* tetragonal Cd₄P₅I (I4̄, #82): r²SCAN E_g^dir (r2SCAN starting bands) 1.59 eV